Calculated properties

## Ba2ZnH6 [Fmmm, No. 69]
DFT-r2SCAN results
unit cell volume (Z = 4): 494.3 Å³

## Fe3Co5Pt [Imm2]
PET-OMat-S (machine-learned potential) results
cell volume V: 211.7 Å³
number of formula units Z: 2

## MgZn5O6 [P3m1, No. 156]
DFT-PBE results
volume of the conventional unit cell (Z = 1): 147.7 Å³

## Fe2Pd6Sb [Fmmm, No. 69]
DFT-r2SCAN results
volume of the unit cell (Z = 4): 546.8 Å³